First-principles data

* C4H10HgS2 in C2/c: r2SCAN+rVV10 average Hg Bader charge 0.57 e, average C Bader charge -0.04 e, average H Bader charge 0.02 e, average S Bader charge -0.32 e
* Ag3FeF8 in P1: r2SCAN+U average Ag Bader charge 1.14 e, average Fe Bader charge 2.12 e, average F Bader charge -0.69 e
* LaCrGa5 in P4/mmm: r²SCAN average La Bader charge 1.28 e, average Cr Bader charge 0.41 e, average Ga Bader charge -0.34 e
* Nb2Rh9Pd in P4/mmm: r²SCAN average Nb Bader charge 1.52 e, average Rh Bader charge -0.33 e, average Pd Bader charge -0.10 e